Calculated properties

Sc2Pt3Cu2 [C2/m] by r2SCAN → DOS at EF 0.42 per eV per atom
Ni₅RhPt₆ [Immm, No. 71] by r2SCAN → DOS at EF 0.87 per eV per atom
Ta₄NiRh [I422, No. 97] by r2SCAN → DOS at EF 0.77 per eV per atom
Gd₅Pt₃ [P6₃/mcm, No. 193] by r2SCAN → DOS at EF 0.78 per eV per atom
CdSnBi₂ [Fm3̄m, No. 225] by r2SCAN+rVV10 → DOS at EF 0.47 per eV per atom
La₂Pd₄Au₂Ge [I4/mmm, No. 139] by r2SCAN → DOS at EF 0.39 per eV per atom
Mn3Ir [P63/mmc] by r2SCAN → DOS at EF 0.51 per eV per atom
Sc₃TeS [P2₁/m, No. 11] by r2SCAN → DOS at EF 0.65 per eV per atom